Calculated properties

compound  symmetry  method  result
BeCe2SiC  #11  r²SCAN  occupation n_5d per Ce atom 2.1; occupation n_4f per Ce atom 1.0; band center ε_4f − E_F of occupied Ce states -0.49 eV; occupation n_3p per Si atom 2.9; band center ε_3p − E_F of occupied Si states -1.83 eV; occupation n_2p per C atom 3.1
VInF6  #148  r2SCAN+U  occupation n_2p per F atom 5.6; centroid of the occupied F 2p PDOS (E_VBM = 0) -4.61 eV
C12H16F4O4  #2  r2SCAN+rVV10  occupation n_2p per F atom 5.3; centroid of the occupied F 2p PDOS (E_VBM = 0) -4.74 eV
Mo6TaHf  #38  r²SCAN  occupation n_5d per Hf atom 3.1; band center ε_5d − E_F of occupied Hf states -2.10 eV; occupation n_5d per Ta atom 3.9; band center ε_5d − E_F of occupied Ta states -2.25 eV; occupation n_4d per Mo atom 5.2; band center ε_4d − E_F of occupied Mo states -2.32 eV
UCe3Cs4Se8  #166  r2SCAN+rVV10  occupation n_5f per U atom 3.2; centroid of the occupied U 5f PDOS (E_VBM = 0) -0.13 eV; occupation n_4p per Se atom 4.8; centroid of the occupied Se 4p PDOS (E_VBM = 0) -3.11 eV
Bi2CaO5  #61  r²SCAN  occupation n_6s per Bi atom 1.4; centroid of the occupied Bi 6s PDOS (E_VBM = 0) -8.63 eV; occupation n_6p per Bi atom 1.3; centroid of the occupied Bi 6p PDOS (E_VBM = 0) -3.63 eV; occupation n_2p per O atom 5.0; centroid of the occupied O 2p PDOS (E_VBM = 0) -2.17 eV
Pd3BaNa4F12  #204  r²SCAN  occupation n_5p per Ba atom 5.9; centroid of the occupied Ba 5p PDOS (E_VBM = 0) -11.49 eV; occupation n_4d per Pd atom 8.4; centroid of the occupied Pd 4d PDOS (E_VBM = 0) -1.22 eV; occupation n_2p per F atom 5.7; centroid of the occupied F 2p PDOS (E_VBM = 0) -4.11 eV
Ru3BaGe6  #63  r²SCAN  occupation n_4p per Ge atom 2.6; band center ε_4p − E_F of occupied Ge states -3.15 eV
SnRb4SiS6  #8  r2SCAN+rVV10  occupation n_3p per S atom 4.9; centroid of the occupied S 3p PDOS (E_VBM = 0) -1.44 eV
PdNiFe  #107  r²SCAN  occupation n_3d per Fe atom 6.6; band center ε_3d − E_F of occupied Fe states -3.31 eV; occupation n_3d per Ni atom 8.8; band center ε_3d − E_F of occupied Ni states -2.14 eV; occupation n_4d per Pd atom 9.3; band center ε_4d − E_F of occupied Pd states -3.36 eV
TlI (thallium monoiodide)  #63  r2SCAN+rVV10  occupation n_6s per Tl atom 1.9; centroid of the occupied Tl 6s PDOS (E_VBM = 0) -4.11 eV; occupation n_6p per Tl atom 1.0; occupation n_5p per I atom 5.2; centroid of the occupied I 5p PDOS (E_VBM = 0) -1.44 eV
Rb3CdH5  I4/mcm  r²SCAN  occupation n_4p per Rb atom 6.0; centroid of the occupied Rb 4p PDOS (E_VBM = 0) -10.76 eV; occupation n_4d per Cd atom 10; centroid of the occupied Cd 4d PDOS (E_VBM = 0) -7.53 eV; occupation n_1s per H atom 1.6; centroid of the occupied H 1s PDOS (E_VBM = 0) -1.57 eV
Ga2YGe2  #164  r²SCAN  occupation n_4s per Ge atom 1.3; band center ε_4s − E_F of occupied Ge states -9.08 eV; occupation n_4p per Ge atom 3.0; band center ε_4p − E_F of occupied Ge states -3.39 eV
C12H10BrNO  #2  r2SCAN+rVV10  occupation n_2p per N atom 3.5; centroid of the occupied N 2p PDOS (E_VBM = 0) -3.28 eV; occupation n_4p per Br atom 5.1; centroid of the occupied Br 4p PDOS (E_VBM = 0) -1.54 eV
SrMgP2O7 (strontium magnesium diphosphate)  #14  r²SCAN  occupation n_3p per P atom 1.1; centroid of the occupied P 3p PDOS (E_VBM = 0) -4.85 eV; occupation n_2p per O atom 5.1; centroid of the occupied O 2p PDOS (E_VBM = 0) -2.45 eV
GaCeRbS4  #11  r2SCAN+rVV10  occupation n_4p per Rb atom 6.0; centroid of the occupied Rb 4p PDOS (E_VBM = 0) -10.28 eV; occupation n_5d per Ce atom 2.0; occupation n_4f per Ce atom 1.0; centroid of the occupied Ce 4f PDOS (E_VBM = 0) -1.24 eV; occupation n_4s per Ga atom 0.9
Ga5ZnY2  #107  r²SCAN  occupation n_4d per Y atom 2.5; band center ε_4d − E_F of occupied Y states -2.54 eV; occupation n_3d per Zn atom 9.9; band center ε_3d − E_F of occupied Zn states -7.56 eV; occupation n_4s per Ga atom 1.1; band center ε_4s − E_F of occupied Ga states -6.29 eV
WRbSbO6  #46  r²SCAN  occupation n_4p per Rb atom 6.0; centroid of the occupied Rb 4p PDOS (E_VBM = 0) -8.68 eV; occupation n_5d per W atom 3.1; centroid of the occupied W 5d PDOS (E_VBM = 0) -4.23 eV; occupation n_5s per Sb atom 0.6; centroid of the occupied Sb 5s PDOS (E_VBM = 0) -8.10 eV
Cu2Y2Sb  #127  r²SCAN  occupation n_5p per Sb atom 3.9; band center ε_5p − E_F of occupied Sb states -3.29 eV
Ba2SrIrO6  Fm-3m  r²SCAN  occupation n_5p per Ba atom 5.9; centroid of the occupied Ba 5p PDOS (E_VBM = 0) -11.88 eV; occupation n_5d per Ir atom 5.9; centroid of the occupied Ir 5d PDOS (E_VBM = 0) -5.08 eV; occupation n_2p per O atom 5.1; centroid of the occupied O 2p PDOS (E_VBM = 0) -2.53 eV
TaVNi14  P4/mmm  r²SCAN  occupation n_5d per Ta atom 4.2; band center ε_5d − E_F of occupied Ta states -3.75 eV; occupation n_3d per V atom 3.9; band center ε_3d − E_F of occupied V states -2.73 eV; occupation n_3d per Ni atom 8.8; band center ε_3d − E_F of occupied Ni states -2.27 eV
B19 TiAu  Pmma  r²SCAN  occupation n_3d per Ti atom 2.9; band center ε_3d − E_F of occupied Ti states -1.56 eV; occupation n_5d per Au atom 9.6; band center ε_5d − E_F of occupied Au states -5.15 eV
VTa2Te6  #12  r2SCAN+rVV10  occupation n_5p per Te atom 4.3; band center ε_5p − E_F of occupied Te states -3.03 eV
SiS2 (silicon(IV) sulfide)  #14  r2SCAN+rVV10  occupation n_3p per Si atom 2.2; occupation n_3p per S atom 4.5; centroid of the occupied S 3p PDOS (E_VBM = 0) -2.30 eV
AuPd8Si2  #1  r²SCAN  occupation n_4d per Pd atom 9.3; band center ε_4d − E_F of occupied Pd states -2.95 eV; occupation n_5d per Au atom 9.7; band center ε_5d − E_F of occupied Au states -4.02 eV; occupation n_3p per Si atom 2.6; band center ε_3p − E_F of occupied Si states -4.54 eV
Cu2CaF12  #115  r2SCAN+rVV10  occupation n_3d per Cu atom 8.4; centroid of the occupied Cu 3d PDOS (E_VBM = 0) -4.99 eV; occupation n_2p per F atom 5.4; centroid of the occupied F 2p PDOS (E_VBM = 0) -1.69 eV
GaV2Ti2  #12  r²SCAN  occupation n_3d per Ti atom 2.9; band center ε_3d − E_F of occupied Ti states -1.62 eV; occupation n_3d per V atom 3.9; band center ε_3d − E_F of occupied V states -1.54 eV; occupation n_4s per Ga atom 1.2; band center ε_4s − E_F of occupied Ga states -6.89 eV
AlV4Ti  #65  r²SCAN  occupation n_3d per Ti atom 2.9; band center ε_3d − E_F of occupied Ti states -1.49 eV; occupation n_3d per V atom 3.9; band center ε_3d − E_F of occupied V states -1.66 eV; occupation n_3p per Al atom 2.7; band center ε_3p − E_F of occupied Al states -2.69 eV
C6H8CaN2O8S2  #2  r2SCAN+rVV10  occupation n_1s per H atom 0.4; centroid of the occupied H 1s PDOS (E_VBM = 0) -7.04 eV; occupation n_3p per S atom 3.7; centroid of the occupied S 3p PDOS (E_VBM = 0) -3.23 eV
RbCdBr2F  P21/m  r2SCAN+rVV10  occupation n_4p per Rb atom 6.0; centroid of the occupied Rb 4p PDOS (E_VBM = 0) -8.44 eV; occupation n_4d per Cd atom 10; centroid of the occupied Cd 4d PDOS (E_VBM = 0) -6.75 eV; occupation n_4p per Br atom 5.6; centroid of the occupied Br 4p PDOS (E_VBM = 0) -1.32 eV
NiTiScSi2  #12  r²SCAN  occupation n_3p per Si atom 3.2; band center ε_3p − E_F of occupied Si states -3.41 eV
LaPdPtIn  P-6m2  r²SCAN  occupation n_5d per La atom 2.1; band center ε_5d − E_F of occupied La states -2.69 eV; occupation n_4f per La atom 0.2; band center ε_4f − E_F of occupied La states -2.39 eV; occupation n_4d per Pd atom 9.3; band center ε_4d − E_F of occupied Pd states -3.09 eV